{"compound": "CoRhP", "space_group": "Pnma", "method": "DFT-r2SCAN", "principal EFG component Vzz at the Co site [×10²¹ V/m²]": -1.42, "(Vxx − Vyy)/Vzz at the Co site": 0.31, "magnitude of the Co quadrupole coupling constant [MHz]": 14.4, "position of the highest-frequency peak in the cobalt NQR spectrum [MHz]": 3.05, "principal EFG component Vzz at the Rh site [×10²¹ V/m²]": 3.30, "(Vxx − Vyy)/Vzz at the Rh site": 0.66}
{"compound": "novgorodovaite (Ca₂(C₂O₄)Cl₂·2H₂O)", "system": "at a temperature of 300 K", "method": "DFT-r2SCAN", "lattice thermal conductivity [W m-1 K-1]": 3.4, "κ_lat without phonon-isotope scattering [W m-1 K-1]": 3.4, "lattice thermal conductivity κL for 100 nm grains [W m-1 K-1]": 2.7, "lattice thermal diffusivity [mm²/s]": 1.6, "heat capacity at constant volume (Cv) [MJ/(m³ K)]": 2.16}
{"compound": "BaBeSe₂", "space_group": "I4̄2d", "method": "r²SCANh", "magnetic moment per atom [μ_B/atom]": 0.00}
{"compound": "Mg₂.₂₅Sn₀.₇₅N₂", "space_group": "Ia3̄", "system": "disordered solid solution", "method": "DFT-HSE06", "remark": "The cell didn't keep the structure that is given, since its atoms moved up to 1.9 Å from their sites and it was strained by 6%, so its values are those of a distorted form", "bandgap calculated with spin–orbit coupling (SOC) [eV]": 1.22}
{"compound": "C₁₃H₂₈N₂O₁₃", "space_group": "P1", "method": "r²SCAN+rVV10", "second-order elastic constant C44 [GPa]": 1.6, "second-order elastic constant C55 [GPa]": 5.3, "second-order elastic constant C66 [GPa]": 6.7, "second-order elastic constant C14 [GPa]": -0.9, "second-order elastic constant C15 [GPa]": 1.7, "second-order elastic constant C16 [GPa]": 2.0}
{"compound": "S₃SiY", "space_group": "R3̄", "method": "DFT-HSE06", "calculated direct band gap [eV]": 2.33, "bandgap calculated with spin–orbit coupling (SOC) [eV]": 2.27}
{"compound": "In0.8125Al0.1875As0.4375P0.5625/In0.75Al0.25As0.625P0.375 on InP(110)", "method": "HSE06 with spin–orbit coupling", "barrier height for electrons going from In₀.₈₁₂₅Al₀.₁₈₇₅As₀.₄₃₇₅P₀.₅₆₂₅ to In₀.₇₅Al₀.₂₅As₀.₆₂₅P₀.₃₇₅ [eV]": 0.00994, "barrier height for holes going from In₀.₈₁₂₅Al₀.₁₈₇₅As₀.₄₃₇₅P₀.₅₆₂₅ to In₀.₇₅Al₀.₂₅As₀.₆₂₅P₀.₃₇₅ [eV]": -0.0706, "calculated energy gap of In₀.₈₁₂₅Al₀.₁₈₇₅As₀.₄₃₇₅P₀.₅₆₂₅ [eV]": 1.30, "calculated energy gap of In₀.₇₅Al₀.₂₅As₀.₆₂₅P₀.₃₇₅ [eV]": 1.24}
{"compound": "scheelite LuO₄V", "system": "n-type carriers", "method": "r²SCAN with spin–orbit coupling", "thermopower S with 1e+18 carriers/cm³ at 300 K [μV K⁻¹]": -618, "thermopower S with 1e+19 carriers/cm³ at 300 K [μV K⁻¹]": -421, "thermopower S with 1e+20 carriers/cm³ at 300 K [μV K⁻¹]": -229, "thermopower S with 1e+21 carriers/cm³ at 300 K [μV K⁻¹]": -81}
{"compound": "AgO₅RuTa", "space_group": "Pbam", "method": "DFT-r2SCAN", "volume [A^3/atom]": 13.0}
{"compound": "Cd₂GeP₄Si", "space_group": "I4̄", "method": "DFT-r2SCAN", "largest longitudinal piezoelectric stress constant [C/m²]": 0.11, "largest longitudinal piezoelectric charge coefficient [pC/N]": 1.0, "max. shear d coefficient [pC/N]": 3.0, "magnitude of the hydrostatic piezoelectric strain constant [pC/N]": 0.0, "max. longitudinal piezo voltage constant g [mV m/N]": 9.2, "max. coupling kt² [%]": 0.1}
{"compound": "AsGa", "space_group": "P4₂/mnm", "system": "at a temperature of 600 K", "method": "r²SCAN+rVV10", "50% thermal conductivity accumulation frequency at 100 nm grain size [cm-1]": 71, "90% thermal conductivity accumulation frequency at 100 nm grain size [cm-1]": 151}
{"compound": "cubic PtP₂(110) covered by cubic ScAuSn(110)", "method": "r²SCAN+rVV10 with HSE06 band edges", "barrier height for holes going from ScAuSn to PtP₂ [eV]": 0.73, "barrier height for electrons going from PtP₂ to ScAuSn [eV]": -0.87}
{"compound": "hexagonal perovskite Ba₅Ta₄O₁₅(0001) on top of orthorhombic FeP₂(001)", "method": "r²SCAN+rVV10", "W_sep [J/m2]": 0.977, "smallest cross-interface atomic separation [Å]": 1.97, "interface dipole potential step ΔV [eV]": -2.84}
{"compound": "Ti₃W", "space_group": "Fm3̄m", "system": "at a temperature of 300 K", "method": "DFT-r2SCAN", "remark": "metallic, and in good metals electrons carry most of the heat; the lattice part leaves out scattering by electrons, so may be too high", "lattice thermal conductivity [W m-1 K-1]": 6.0, "κ_lat without phonon-isotope scattering [W m-1 K-1]": 6.1, "lattice thermal conductivity κL for 100 nm grains [W m-1 K-1]": 5.1, "lattice thermal diffusivity [mm²/s]": 2.5, "heat capacity at constant volume (Cv) [MJ/(m³ K)]": 2.38, "mode-heat-capacity-weighted average anharmonic linewidth as a percentage of frequency": 2.0}
{"compound": "TaNbPdPt", "space_group": "P4mm", "method": "DFT-r2SCAN", "average Ta Bader charge [e]": 1.01, "average Nb Bader charge [e]": 0.91, "average Pd Bader charge [e]": -0.73, "average Pt Bader charge [e]": -1.19}
{"compound": "Ca₂CdO₁₂Ti₂ZnZr₂", "space_group": "P4₂", "method": "G₀W₀@r²SCAN (with r²SCAN's spin-orbit coupling added)", "calculated G0W0+SOC direct band gap [eV]": 4.67, "calculated direct QP gap minus fundamental QP gap (G_0W_0, SOC included) [eV]": 0.00}
{"compound": "O₅V₂", "space_group": "Fdd2", "method": "GW (G₀W₀@r²SCAN)", "calculated band gap Eg [eV]": 5.10, "measured": "O5V2 (Pmmn): band gap = 2.2 eV (indirect)"}
{"compound": "Al₃FeRh₂", "space_group": "P4/mmm", "system": "double counting: fixed, bands: r2scan, kelvin: 600", "method": "r²SCAN+DMFT at 600 K with a fixed double counting, paramagnetic", "PM-state E_gap (DMFT) [eV]": 0.0, "largest screened local moment along one axis from paramagnetic DMFT [μ_B]": 0.52, "maximum instantaneous local moment along a single axis (DMFT) [μ_B]": 1.68}
{"compound": "Cl₂CrFeO₂", "space_group": "Pmm2", "method": "r²SCAN+U+rVV10", "formation energy relative to the convex hull [meV atom⁻¹]": 28, "D_calc [g/cc]": 3.62}
{"compound": "ThC", "system": "(001) film, about 8 Å thick, with Nb for the outermost Th", "method": "v2-sregTM", "work function [eV]": 4.32}
{"compound": "Pt₃Se₅Te₃V", "space_group": "P3m1", "method": "optB88-vdW", "magnetic moment per atom [μ_B/atom]": 0.13}
{"compound": "Rh3Ni3Ru2Al8", "space_group": "P4/mmm", "system": "+0.5% biaxial strain in the (001) plane", "method": "DFT-HSE06", "calculated band gap Eg [eV]": 0.00}
{"compound": "Al₂In₂O₈Sn", "space_group": "C2/m", "method": "DFT-PBEsol", "volume [A^3/atom]": 12.7}
{"compound": "IrSc₆Zn₅", "space_group": "Cmmm", "method": "DFT-r2SCAN", "Sc 3d projected DOS at the Fermi level (states/eV per Sc atom)": 0.79, "Ir 5d projected DOS at the Fermi level (states/eV per Ir atom)": 0.12, "Zn 3d projected DOS at the Fermi level (states/eV per Zn atom)": 0.015}
{"compound": "Be₂MgS₃", "space_group": "Cc", "system": "lithium at the beryllium position (Li_Be), on the 4a site, fractional coordinates 0.5, 0.24, 0.99", "method": "r²SCAN with HSE06 band edges", "remark": "further charges may be stable", "no. of unpaired electrons for defect charge 0": 1, "no. of unpaired electrons for defect charge -1": 0.00}
{"compound": "AgCaScSn", "space_group": "F4̄3m", "system": "119Sn Mössbauer spectroscopy", "method": "DFT-r2SCAN", "Sn isomer shift relative to CaSnO₃ or SnO₂ [mm/s]": 1.89, "Sn quadrupole splitting [mm/s]": 0.00}
{"compound": "ZrO2", "space_group": "Pnma", "method": "r²SCAN shifted to the HSE06 gap", "threshold energy for direct absorption of 1 per micrometer [eV]": 6.10, "calculated absorption onset energy minus bandgap [eV]": 0.29, "threshold energy for direct absorption of 10 per micrometer [eV]": 6.26, "direct optical absorption coefficient α at λ = 589 nm [per μm]": 0.00, "ideal solar conversion efficiency of a 0.5 micron thick PV cell without phonon-assisted absorption [%]": 0.0}
{"compound": "AsBiMgO₅", "space_group": "P1̄", "method": "GW (G₀W₀@r²SCAN)", "calculated band gap Eg [eV]": 5.73}
{"compound": "CaCuSe₃Tb", "space_group": "Cmcm", "method": "DFT-r2SCAN", "remark": "4f levels left out", "calculated direct band gap [eV]": 1.49}
{"compound": "Hf4PdZn", "space_group": "Cmmm", "method": "DFT-r2SCAN", "DOS(EF) [per eV per atom]": 0.38}
{"compound": "MgHf2Ir4Cd", "space_group": "I41/amd", "method": "DFT-PBEsol", "calculated band gap Eg [eV]": 0.00}
{"compound": "Ta2RuN", "space_group": "P-6m2", "method": "MS-PBEl", "calculated band gap Eg [eV]": 0.00}